| Compound | Symmetry | Theory | Remark | Result |
|---|---|---|---|---|
| Ga5BAs6 | P3m1 | GFN1-xTB (tight binding) | - | conventional cell volume 265.9 Å³; number of atoms in the cell 12; volume per atom 22.16 Å³ |
| TiSe2 | P2_1/c, no. 14 | GAM | - | conventional cell volume 272.9 Å³; number of atoms in the cell 12 |
| Sc5Pd4Si6 | Immm, no. 71 | r²SCAN | - | conventional cell volume (30 atoms) 498.0 Å³ |
| SnSiO4 | Cmmm, no. 65 | MACE-MPA-0 (machine-learned potential) | - | conventional cell volume (12 atoms) 122.6 Å³ |
| Na3MoBr7 | Cm, no. 8 | r2SCAN+U+rVV10 | - | conventional cell volume (Z = 2) 722.0 Å³ |
| AuAlTe2 | R-3m, no. 166 | AM05 | - | conventional cell volume (hexagonal axes) 357.7 Å³; number of atoms in the cell 12 |
| SnSi3O8 | Fmm2, no. 42 | MACE-MPA-0 (machine-learned potential) | - | conventional cell volume 970.3 Å³; number of formula units Z 4 |
| Y3RuSb6 | P2_1, no. 4 | r2SCAN+rVV10 | - | conventional cell volume 2139 Å³; number of atoms in the cell 80 |
| CaCrO(AsO4) | C2/c, no. 15 | r2SCAN+U | - | conventional cell volume (Z = 4) 381.1 Å³ |
| NpN | Fm-3m | OFR2 | - | conventional cell volume 111.7 Å³; number of formula units Z 4 |
| ScVRu | Cmcm, no. 63 | r²SCAN | - | conventional cell volume (Z = 4) 189.7 Å³; volume per atom 15.81 Å³ |
| CuPdCo8Ni | Cm, no. 8 | HSE06 | doubtful: it relaxed to a cell whose proportions differ from the given one's by over 8% | conventional cell volume 271.5 Å³; number of formula units Z 2; volume per atom 12.34 Å³ |
| PbSnO3 | Amm2, no. 38 | MACE-MPA-0 (machine-learned potential) | - | conventional cell volume (Z = 2) 143.4 Å³ |
| L10 PtZn | P4/mmm | r²SCAN | - | conventional cell volume (Z = 1) 28.29 Å³ |
| Sc2BiFeO6 | Cm, no. 8 | PBEsol | - | conventional cell volume 340.3 Å³; number of atoms in the cell 20; volume per atom 17.02 Å³ |
| rock-salt GaP | - | MACE-MPA-0 (machine-learned potential) | - | conventional cell volume 134.6 Å³; number of atoms in the cell 8; volume per atom 16.82 Å³ |
| Al2C | P6_3/mmc, no. 194 | r²SCAN | - | conventional cell volume 78.72 Å³; number of formula units Z 2 |
| SnSi3C2Ge2 | P3m1, no. 156 | PBE | - | conventional cell volume (8 atoms) 129.0 Å³ |
| Gd2ZrO5 | P2_1/c, no. 14 | HSE06 | - | conventional cell volume (32 atoms) 442.2 Å³ |
| Na3Ag3Bi2 | R-3m, no. 166 | HSE06 | - | conventional cell volume (hexagonal axes, 24 atoms) 654.4 Å³ |
| W2SSe3 | P2/m, no. 10 | PET-OMat-S+D3(BJ) (machine-learned potential) | - | conventional cell volume 232.6 Å³; number of formula units Z 2 |
| HfTa2Si6 | C222 | r²SCAN | - | conventional cell volume 268.0 Å³; number of formula units Z 2 |
| Ba3GaN3 | P2_1/c, no. 14 | HSEsol | - | conventional cell volume 539.0 Å³; number of formula units Z 4 |
| TiNb2C | P63/mmc | LDA | - | conventional cell volume 116.4 Å³; number of atoms in the cell 8; volume per atom 14.55 Å³ |